Simulation summary

We ran r2SCAN on Sc₂Bi₂N (No. 164) and found that its cell volume per atom is 22.2 Å3/atom. When Pd2Cu3Ga8 (Cmmm) is calculated with r2SCAN, the cell volume per atom is 15.7 Å3/atom.